DFT results

DFT-r2SCAN predicts that a (100) slab of walstromite (BaCa<sub>2</sub>O<sub>9</sub>Si<sub>3</sub>) (O termination above O and O) has an outer atoms move out from slab middle (O) of -0.24 Å.

DFT-r2SCAN predicts that K2Al2Si3O10 [Fdd2] has an electron effective mass of 0.50 electron masses.

DFT-r2SCAN predicts that BaMg2Sn4 [Immm] has a mean interband ε2 from 800 to 2500 nm of 13.

r²SCAN+U gives CaF<sub>6</sub>Fe [P-1, triclinic] a Curie Weiss temperature of 1.6 K.